Simulation summary

cubic Zr6PdZn (Pm-3, #200) was studied in DFT (r2SCAN), where its unscreened plasma energy of free electrons equals 3.83 eV, its lowest plasmon equals 15.56 eV, its plasmonic quality −ε1/ε2 at 633 nm equals 0.60, its sunlight absorbed by an opaque piece equals 33 %, its daylight through a 10 nm film equals 20 % and its mean interband ε2 from 800 to 2500 nm equals 49. Within DFT (r2SCAN), monoclinic La8CoRh2 (C2/m, #12) is found to have a bulk modulus of 26 GPa.